Simulation summary

Q: What does r2SCAN meta-GGA give for Y5Si3 (P63/mcm) (at 300 K)?
A: The third-order force as a percentage of the second-order force for classical thermal displacements is 15, the 4ph percentage of the scattering rate of heat-carrying modes is 8 and the tunnelling contribution as a percentage of thermal conductivity is 4.

Task: estimate the r2SCAN meta-GGA result for RbTl<sub>2</sub>MgF<sub>5</sub> (Immm).
Answer: E<sub>hull</sub> 29 meV/atom, E<sub>coh</sub> 4.00 eV atom⁻¹, mass per unit volume 6.32 g/cc and heat of formation with spin-orbit effects included -2.734 eV atom⁻¹

Task: estimate the r2SCAN meta-GGA result for SrRhZn<sub>3</sub> (P4/nmm).
Answer: average Bader volume of Sr 19.8 Å3, average Bader volume of Rh 24.6 Å3 and average Bader volume of Zn 19.5 Å3

Q: What does r2SCAN+rVV10 give for NaPbIrH6 (P3m1)?
A: The volume per atom is 11 Å3/atom.